First-principles data

We ran HSE on Cd4S3Te (R3m) and found that its volume is 27.7 Å³ per atom.